Q: What does r²SCAN give for Ti3C2S [P63/mmc]?
A: The resistivity times mean free path along worst axis is 39.2 ×10⁻¹⁶ Ω m².

Task: estimate the r²SCAN result for rhombohedral Ag3CrTi3S8 [#166].
Answer: resistivity times mean free path along worst axis 398 ×10⁻¹⁶ Ω m² and spin polarisation of current -100 %

Task: estimate the r²SCAN result for orthorhombic Mo3Cr3B4 [#38].
Answer: resistivity times mean free path along worst axis 21.5 ×10⁻¹⁶ Ω m²

Q: What does r²SCAN give for tetragonal Sr2Pd3PtSi4 [#115]?
A: The resistivity times mean free path along worst axis is 37.7 ×10⁻¹⁶ Ω m².

Q: What does r²SCAN give for orthorhombic Mg14HfSn [#38]?
A: The resistivity times mean free path along worst axis is 20.9 ×10⁻¹⁶ Ω m².

Q: What does r²SCAN give for tetragonal VPd6Ga [#123]?
A: The resistivity times mean free path along worst axis is 30.7 ×10⁻¹⁶ Ω m².

Q: What does r²SCAN give for orthorhombic MgCoZn [#74]?
A: The resistivity times mean free path along worst axis is 38.2 ×10⁻¹⁶ Ω m².

Q: What does r²SCAN give for rhombohedral MgRh2Sn4 [#166]?
A: The resistivity times mean free path along worst axis is 36.9 ×10⁻¹⁶ Ω m².